DFT results

r²SCAN predicts that MgCdSi in P21/m has a density of 4.31 g/cm3, an E_compound − E_competing phases of 66 meV/atom, a cohesive energy (E_coh) of 2.52 eV per atom and a total density of states (TDOS) at E_F of 0.14 per eV per atom.

r²SCAN gives MgPt2Al in I4/mmm a density of 12.42 g/cm3, an average nearest-neighbor distance ⟨d_NN⟩ of 2.700 angstrom, a lattice constant a of 4.094 angstrom, a c of 7.042 angstrom and a mean Al-site bond distance (CN = 12) of 2.765 angstrom.